DFT results

| Formula | Symmetry | Method | Remark | Total magnetic moment per atom [μB/atom] |
|---|---|---|---|---|
| dicalcium cuprate (Ca2CuO3) | Immm | LAK | in its own antiferromagnetic order | 0.0 |
| Ti2SnO4 | Pmma | r2SCAN+U+rVV10 | the magnetic order is undecided | 0.0 |
| V2Ir5Pd | Amm2 | r2SCAN | - | 0.0 |
| Ir2B | P6_3/mmc | PBEsol | - | 0.0 |
| HgNp(SO4)2 | P-3m1 | r2SCAN+rVV10 | - | 0.0 |
| Zr5Mn4Ir | P4/mmm | r2SCAN | - | 0.0 |
| Cs2Cd2AsI3 | P-4m2 | r2SCAN+rVV10 | - | 0.0 |
| RbK3Os2O6 | P-3 | r2SCAN | - | 0.0 |
| SnGeAs3P | P2 | HSE06 | - | 0.0 |
| MoCoNi3 | Cm | r2SCAN | - | 0.4 |
| BaSrPrNbO6 | P-1 | r2SCAN+rVV10 | 4f moments left out | 0.0 |
| NaGeVSe3 | P2_1/m | r2SCAN+rVV10 | - | 0.3 |
| low-temperature orthorhombic La2NiO4 | - | r2SCAN+U | - | 0.0 |
| K2WF6 | C2/m | r2SCAN+U | - | 0.0 |
| FeGa2Sn | P-1 | r2SCAN | - | 0.0 |
| HoTiGe | P4/nmm | PBEsol | - | 1.2 |